- Ba4AgCu2InO8 (I4/mmm): r2SCAN magnetic moment 0.00 μB per formula unit